Calculated properties

We ran HSE12 on tetragonal Zr2AuGa [I4/mmm, No. 139] and found that its unit cell volume is 153.2 Å³, its number of atoms in the cell is 8 and its volume per atom is 19.15 Å³.
We ran HSE06+D3 on hexagonal WMo2Te6 [P-6m2, No. 187] and found that its unit cell volume (Z = 1) is 214.3 Å³.
When orthorhombic Ti3Fe5RuSi3 [Imm2, No. 44] is calculated with DFT (r2SCAN), the unit cell volume is 278.8 Å³ and the number of atoms in the cell is 24.
We ran DFT-PBE on Ni2FeMo [P4/mmm] and found that its cell volume V is 49.25 Å³ and its number of atoms in the cell is 4.
When orthorhombic MgPbGeSnSe4 [Imma, No. 74] is calculated with PET-OMat-S (machine-learned potential), the volume of the unit cell is 824.4 Å³ and the number of atoms in the cell is 32.
We ran PET-OMat-S (machine-learned potential) on tetragonal Co3Rh5 [P4/mmm, No. 123] and found that its conventional cell volume is 103.2 Å³ and its number of atoms in the cell is 8.
We ran rev-vdW-DF2 on trigonal GaGeS3 [P-31m, No. 162] and found that its unit-cell volume is 208.1 Å³ and its number of atoms in the cell is 10.
We ran DFT (r2SCAN) on orthorhombic lead orthogermanate [Pmc21, No. 26] and found that its cell volume (28 atoms) is 482.9 Å³.
We ran r2SCAN+rVV10 on monoclinic In3P2 [Pm, No. 6] and found that its conventional cell volume (Z = 16) is 2065 Å³ and its volume per atom is 25.81 Å³.
When In5Ga2Sb7 [I-4m2] is calculated with DFT (r2SCAN), the cell volume is 934.1 Å³ and the number of atoms in the cell is 28.
We ran SevenNet-0 (machine-learned potential) on orthorhombic Pb2MgZnSe4 [Pmmm, No. 47] and found that its volume of the unit cell is 204.0 Å³ and its number of formula units Z is 1.
When tetragonal GaAl4As5 [I-4, No. 82] is calculated with DFT-PBE, the cell volume is 471.8 Å³ and the number of formula units Z is 2.
When rhombohedral ScLa2InO6 [R3, No. 146] is calculated with DFT (LDA), the unit cell volume (hexagonal axes) is 400.9 Å³ and the number of formula units Z is 3.
We ran r2SCAN+rVV10 on Be4Te3Se [I-42m] and found that its cell volume V (16 atoms) is 335.8 Å³.
When Y3AgAl3Si2 [P-62m] is calculated with PET-OMat-S (machine-learned potential), the conventional cell volume (Z = 1) is 179.7 Å³.
We ran DFT (r2SCAN) on trigonal MnAu2Sn3 [P3m1, No. 156] and found that its unit-cell volume is 1884 Å³ and its number of formula units Z is 13.
When AcB2C2 [I4/mcm] is calculated with DFT (r2SCAN), the volume of the unit cell is 249.4 Å³ and the number of formula units Z is 4.
When BaPtAuIn [R3m] is calculated with DFT (r2SCAN), the conventional cell volume (hexagonal axes, Z = 3) is 320.6 Å³.
We ran PET-OMat-S (machine-learned potential) on monoclinic Ru3IrO8 [P2/m, No. 10] and found that its unit cell volume is 128.4 Å³ and its number of formula units Z is 1.
When orthorhombic MnTi6TeO16 [Cmmm, No. 65] is calculated with r2SCAN+U, the unit cell volume is 513.6 Å³, the number of atoms in the cell is 48 and the volume per atom is 10.70 Å³.
When FeTlAs [P4/nmm] is calculated with r2SCAN+rVV10, the cell volume V (Z = 2) is 131.5 Å³ and the volume per atom is 21.91 Å³.
When rhombohedral KLi2P [R-3m, No. 166] is calculated with DFT (r2SCAN), the volume of the conventional unit cell (hexagonal axes) is 262.7 Å³ and the number of formula units Z is 3.
We ran AM05 on tetragonal Mn3Ni [I4/mmm, No. 139] (remark: doubtful: the cell isn't fully relaxed) and found that its conventional cell volume (Z = 2) is 82.03 Å³ and its volume per atom is 10.25 Å³.
When tetragonal MoNi3Cu4 [P-4m2, No. 115] is calculated with PET-OMat-S (machine-learned potential), the unit cell volume is 95.42 Å³ and the number of atoms in the cell is 8.